Computed values

Formula; Symmetry; System; Method; Result
CoNb; P4/mmm; -; r²SCAN; "D(E) averaged from about 0.4 eV below to about 0.4 eV above E_F 1.054 states/eV per atom; maximum phonon frequency at Γ (simulation cell) 276.8 1/cm"
Y₅Se₇; C2/m; at the lattice parameters of Y₅S₇; HSE; D(E) averaged from about 0.4 eV below to about 0.4 eV above E_F 0.151 states/eV per atom